- GaBNSb (#187): PBE+D3 conventional cell volume (4 atoms) 73.09 Å³
- HfAg2GeO5 (#62): r2SCAN volume of the unit cell (Z = 4) 476.6 Å³
- Fe3As2O8 (P-1): PBEsol conventional cell volume (Z = 1) 159.8 Å³, volume per atom 12.29 Å³
- InScN2 (#59): PBE conventional cell volume 99.31 Å³, number of formula units Z 2, volume per atom 12.41 Å³
- AmCsPS4 (#11): r2SCAN+rVV10 cell volume (Z = 2) 372.1 Å³
- α-titanium (#194): optB86b-vdW unit cell volume 33.82 Å³, number of atoms in the cell 2
- Mg5Sc6Sb (#65): r2SCAN conventional cell volume 547.0 Å³, number of formula units Z 2
- Al3Mg (#166): PBEsol conventional cell volume (hexagonal axes, 12 atoms) 211.1 Å³
- Ni6Ge2P (#189): PBEsol cell volume (9 atoms) 102.0 Å³, volume per atom 11.34 Å³
- indium sesquiselenide (#160): r2SCAN+rVV10 unit cell volume (hexagonal axes, 15 atoms) 409.5 Å³, volume per atom 27.30 Å³
- Ti3H (#164): r2SCAN unit cell volume (Z = 2) 108.7 Å³
- SrPtIn (Pnma): r2SCAN+rVV10 cell volume V 289.1 Å³, number of formula units Z 4
- BaSi6N8 (#44): r2SCAN cell volume V (Z = 2) 359.2 Å³
- Rb2K2CdP2 (R-3m): PBEsol+D3 volume of the conventional unit cell (hexagonal axes) 758.0 Å³, number of formula units Z 3, volume per atom 36.10 Å³
- La2Zn3Ge (Fmmm): r2SCAN conventional cell volume 1106 Å³, number of formula units Z 8
- SnCd2Se3S (#8): r2SCAN volume of the unit cell 408.8 Å³, number of atoms in the cell 14, volume per atom 29.20 Å³
- AgRu2 (#155): PBEsol volume of the conventional unit cell (hexagonal axes) 257.5 Å³, number of formula units Z 6, volume per atom 14.30 Å³
- Si3GeSn2 (Cm): PBE unit cell volume (Z = 2) 305.7 Å³
- Al2Fe3Si (#164): r2SCAN volume of the unit cell (6 atoms) 67.14 Å³
- AuTmGe (#186): HSE06 (remark: doubtful) cell volume (Z = 2) 122.1 Å³
- GeSi7 (#6): LDA cell volume 158.4 Å³, number of atoms in the cell 8
- Mn3SiSe5 (#4): r2SCAN+rVV10 unit-cell volume (36 atoms) 810.0 Å³
- RhMgSb (#216): PBEsol conventional cell volume 235.9 Å³, number of formula units Z 4
- cobalt metagermanate (#161): r2SCAN+U unit-cell volume (hexagonal axes, 30 atoms) 287.4 Å³
- CuSiSb2 (#123): PBEsol unit cell volume 77.93 Å³, number of atoms in the cell 4, volume per atom 19.48 Å³
- KSrNb2O6 (P4/mmm): r2SCAN cell volume V 129.4 Å³, number of atoms in the cell 10, volume per atom 12.94 Å³
- Al2Fe7 (#164): r2SCAN conventional cell volume (Z = 1) 108.3 Å³
- Zn5S3SeTe (#44): LDA cell volume V 418.0 Å³, number of atoms in the cell 20
- TaTlK2S4 (#121): r2SCAN+rVV10 unit-cell volume 449.6 Å³, number of atoms in the cell 16
- scheelite zirconium orthogermanate: BEEF-vdW unit cell volume 260.4 Å³, number of formula units Z 4
- tantalum tetratelluride (#124): PBE cell volume V (10 atoms) 310.9 Å³, volume per atom 31.09 Å³
- NaTiO5As (#14): r2SCAN unit-cell volume 385.6 Å³, number of atoms in the cell 32